Calculated properties

r2SCAN predicts that SrPdCuSb2 (space group I-4m2, #119) has a volume-normalized absorption cross section of a small nanosphere in water (400–700 nm) of 17 μm²/μm³ and a volume-normalized absorption cross section of a small nanosphere in water (700–1350 nm) of 8.7 μm²/μm³. r2SCAN predicts that La3Pd2Zn2Ge4 (space group Immm, #71) has a volume-normalized absorption cross section of a small nanosphere in water (400–700 nm) of 13 μm²/μm³ and a volume-normalized absorption cross section of a small nanosphere in water (700–1350 nm) of 6.0 μm²/μm³. r2SCAN gives Ca2Pd4GeSi (space group P-3m1) a volume-normalized absorption cross section of a small nanosphere in water (400–700 nm) of 35 μm²/μm³ and a volume-normalized absorption cross section of a small nanosphere in water (700–1350 nm) of 4.5 μm²/μm³. r2SCAN gives Ti2FeCu (space group Fm-3m) a volume-normalized absorption cross section of a small nanosphere in water (400–700 nm) of 12 μm²/μm³ and a volume-normalized absorption cross section of a small nanosphere in water (700–1350 nm) of 6.8 μm²/μm³. r2SCAN gives SrNiZn (space group C2/m, #12) a volume-normalized absorption cross section of a small nanosphere in water (400–700 nm) of 20 μm²/μm³ and a volume-normalized absorption cross section of a small nanosphere in water (700–1350 nm) of 6.5 μm²/μm³. r2SCAN gives Ca2ScPt3Si4 (space group P-4m2, #115) a volume-normalized absorption cross section of a small nanosphere in water (400–700 nm) of 21 μm²/μm³ and a volume-normalized absorption cross section of a small nanosphere in water (700–1350 nm) of 7.7 μm²/μm³. r2SCAN gives PdSi2 (space group Cmce, #64) a volume-normalized absorption cross section of a small nanosphere in water (400–700 nm) of 11 μm²/μm³ and a volume-normalized absorption cross section of a small nanosphere in water (700–1350 nm) of 6.4 μm²/μm³. r2SCAN predicts that SrZn11Ga (space group C2/m) has a volume-normalized absorption cross section of a small nanosphere in water (400–700 nm) of 7.4 μm²/μm³ and a volume-normalized absorption cross section of a small nanosphere in water (700–1350 nm) of 2.3 μm²/μm³. r2SCAN predicts that Ir2Pt (space group P-3m1, #164) has a volume-normalized absorption cross section of a small nanosphere in water (400–700 nm) of 8.0 μm²/μm³ and a volume-normalized absorption cross section of a small nanosphere in water (700–1350 nm) of 1.5 μm²/μm³. r2SCAN predicts that La2MgNi4Ga3 (space group P-4m2, #115) has a volume-normalized absorption cross section of a small nanosphere in water (400–700 nm) of 21 μm²/μm³ and a volume-normalized absorption cross section of a small nanosphere in water (700–1350 nm) of 5.9 μm²/μm³. r2SCAN gives Hf6NiGa2 (space group P-62m) a volume-normalized absorption cross section of a small nanosphere in water (400–700 nm) of 14 μm²/μm³ and a volume-normalized absorption cross section of a small nanosphere in water (700–1350 nm) of 6.1 μm²/μm³. r2SCAN gives BaAu4Sn6 (space group P-6m2, #187) a volume-normalized absorption cross section of a small nanosphere in water (400–700 nm) of 12 μm²/μm³ and a volume-normalized absorption cross section of a small nanosphere in water (700–1350 nm) of 3.0 μm²/μm³. r2SCAN predicts that Y3IrPd2 (space group Cmmm, #65) has a volume-normalized absorption cross section of a small nanosphere in water (400–700 nm) of 27 μm²/μm³ and a volume-normalized absorption cross section of a small nanosphere in water (700–1350 nm) of 6.7 μm²/μm³. r2SCAN gives La3Pd4Ga2 (space group C2/m) a volume-normalized absorption cross section of a small nanosphere in water (400–700 nm) of 20 μm²/μm³ and a volume-normalized absorption cross section of a small nanosphere in water (700–1350 nm) of 5.9 μm²/μm³. r2SCAN predicts that Nb8W2Mo (space group C2/m, #12) has a volume-normalized absorption cross section of a small nanosphere in water (400–700 nm) of 12 μm²/μm³ and a volume-normalized absorption cross section of a small nanosphere in water (700–1350 nm) of 4.1 μm²/μm³. r2SCAN gives SrPdP2 (space group Cmcm, #63) a volume-normalized absorption cross section of a small nanosphere in water (400–700 nm) of 27 μm²/μm³ and a volume-normalized absorption cross section of a small nanosphere in water (700–1350 nm) of 6.7 μm²/μm³. r2SCAN gives Y2Mg3Ag9 (space group C222, #21) a volume-normalized absorption cross section of a small nanosphere in water (400–700 nm) of 27 μm²/μm³ and a volume-normalized absorption cross section of a small nanosphere in water (700–1350 nm) of 3.1 μm²/μm³. r2SCAN predicts that YV2Co2 (space group I4/mmm, #139) has a volume-normalized absorption cross section of a small nanosphere in water (400–700 nm) of 10 μm²/μm³ and a volume-normalized absorption cross section of a small nanosphere in water (700–1350 nm) of 4.6 μm²/μm³. r2SCAN gives SrPt4Ga2Al (space group R-3m, #166) a volume-normalized absorption cross section of a small nanosphere in water (400–700 nm) of 24 μm²/μm³ and a volume-normalized absorption cross section of a small nanosphere in water (700–1350 nm) of 4.1 μm²/μm³. r2SCAN predicts that Cu2Au2Zn3 (space group R-3m, #166) has a volume-normalized absorption cross section of a small nanosphere in water (400–700 nm) of 24 μm²/μm³ and a volume-normalized absorption cross section of a small nanosphere in water (700–1350 nm) of 1.0 μm²/μm³. r2SCAN gives ZrCo2GaAl4 (space group I4/mmm) a volume-normalized absorption cross section of a small nanosphere in water (400–700 nm) of 12 μm²/μm³ and a volume-normalized absorption cross section of a small nanosphere in water (700–1350 nm) of 5.0 μm²/μm³. r²SCAN+U gives NiMn2O6 (space group P-31m, #162) a volume-normalized absorption cross section of a small nanosphere in water (400–700 nm) of 7.6 μm²/μm³ and a volume-normalized absorption cross section of a small nanosphere in water (700–1350 nm) of 11 μm²/μm³. r2SCAN predicts that Mg2AlSn (space group P2_1/m, #11) has a volume-normalized absorption cross section of a small nanosphere in water (400–700 nm) of 7.0 μm²/μm³ and a volume-normalized absorption cross section of a small nanosphere in water (700–1350 nm) of 4.1 μm²/μm³. r2SCAN predicts that HfPdAs2 (space group P4/nmm) has a volume-normalized absorption cross section of a small nanosphere in water (400–700 nm) of 14 μm²/μm³ and a volume-normalized absorption cross section of a small nanosphere in water (700–1350 nm) of 3.7 μm²/μm³.